First-principles data

SrF2 (110) on a MgSiAs2 (101) substrate
functional: r2SCAN+rVV10 with HSE06 band edges
valence offset (film less substrate): -5.01 eV
conduction offset (film less substrate): 2.30 eV

tetragonal Th2MgGa2 (P4/mbm, no. 127)
functional: r²SCAN
net magnetic moment: 0.00 μB/atom

hexagonal Ga2S3 (P61), F on S's site, site 6a at 0.01 0.67 0.71
functional: r2SCAN with HSE06 band edges
transition level above valence band (+1/-1): 1.87 eV
transition level below conduction band (+1/-1): 1.05 eV

rhombohedral CdInPSe (R3m, no. 160), yttrium substituting for cadmium
functional: HSE
transition level above valence band (+1/0): 1.35 eV
transition level below conduction band (+1/0): 0.01 eV

orthorhombic Nb5Ir (Cmmm, no. 65), 193Ir Mössbauer effect
functional: r²SCAN
isomer shift against Ir metal (Ir): 1.47 mm/s

phenacite-type Ge3N4, hole self-trapping
functional: r²SCAN
trapping energy: 0.29 eV
level above valence band: 0.90 eV
distortion energy: 0.61 eV

cubic RhAg7 (Fm-3m, no. 225)
functional: GGA-PBEsol
density of states within about 0.4 eV of the Fermi level: 0.460 states/eV per atom
shear modulus (Hill average): 36.77 GPa
Young's modulus (Hill average): 101.1 GPa
highest zone-centre vibration of the computed cell: 194.1 cm⁻¹
Poisson's ratio (Hill average): 0.374
longitudinal speed of sound in a polycrystal: 4.081 km/s

orthorhombic V5Si (Cmmm, no. 65), at a pressure of 5 GPa
functional: r²SCAN
calculated band gap: 0.00 eV

tetragonal ordered W2.5Mo0.5Cr2 (P4/mmm, no. 123)
functional: r²SCAN
field gradient Vzz (Mo): 3.40 ×10²¹ V/m²
field gradient's asymmetry (Mo): 0.00
quadrupole coupling size (Mo): 1.81 MHz
highest NQR line (Mo): 0.543 MHz

tetragonal Hf2PdGa (P4/mmm, no. 123)
functional: r²SCAN
resistivity times mean free path along worst axis: 16.7 ×10⁻¹⁶ Ω m²

SrLaAu2 (Amm2)
functional: r²SCAN
volume: 28.3 Å³/atom

zinc-blende GeC, NSP calculation
functional: r²SCAN
volume: 12.0 Å³/atom